r2SCAN predicts that Ca₂Cd₂Mg (No. 127) has a total spin moment per formula unit of 0.00 μB.
rev-vdW-DF2 predicts that F₃Sb (No. 62) has a total spin moment per formula unit of 0.00 μB.
r2SCAN+rVV10 gives verbeekite (PdSe₂) a total spin moment per formula unit of 0.00 μB.
r2SCAN gives Co31Pt9Cu6Ge2 (P3m1) (remark: the magnetic order is undecided) a total spin moment per formula unit of 61.42 μB.
r2SCAN predicts that NaTaWN4 (I-4) has a total spin moment per formula unit of 0.00 μB.
r2SCAN gives Ge₂HfN₅Y (No. 14) a total spin moment per formula unit of 0.00 μB.
r2SCAN predicts that Pd₂Y (No. 227) has a total spin moment per formula unit of 0.00 μB.
r2SCAN+rVV10 gives Ba₃NiP₂ (No. 62) a total spin moment per formula unit of 0.00 μB.
r2SCAN gives AsBa₂O₆Y (No. 225) a total spin moment per formula unit of 0.00 μB.
r2SCAN gives Ba₂NiSi (No. 57) (remark: the magnetic order is undecided) a total spin moment per formula unit of 0.00 μB.
r2SCAN predicts that Li₃O₈Sc₃Tc (No. 166) has a total spin moment per formula unit of 0.00 μB.
r2SCAN gives AlCuSe₄Zn₂ (No. 82) a total spin moment per formula unit of 0.00 μB.
r2SCAN+rVV10 predicts that antiperovskite InLa₃N has a total spin moment per formula unit of 0.00 μB.
r2SCAN gives cotunnite-type H₂Sr (No. 62) a total spin moment per formula unit of 0.00 μB.
RPBE predicts that Heusler Ni₂SnV (No. 225) (remark: in its own antiferromagnetic order) has a total spin moment per formula unit of 0.00 μB.
r2SCAN gives Fe₇Rh₆ (No. 148) (remark: the magnetic order is undecided) a total spin moment per formula unit of 29.16 μB.